Calculated properties

compound & symmetry & system & theory & remark & result \\
\hline
La2TiVO6 & P21/c & - & r2SCAN+U & without LO-TO splitting & highest zone-center phonon 652 cm⁻¹ \\
ordered SrTe0.25Se0.75 & P2/c, no. 13 & 600 K & r2SCAN+rVV10 & - & cubic forces at classical thermal displacements percent of harmonic 25; four phonon percent of heat carrying phonons scattering 17 \\
PbGe2SSe2 & Imm2 & - & revPBE0 & - & theoretical smallest direct gap 1.321 eV \\
ordered inverse spinel Zn2TiO4 & - & - & an optimally tuned hybrid (PBE-based) & - & tuned share of exact exchange at short range 23.6 %; spread of the Wannier function that it's tuned on 1.06 Å² \\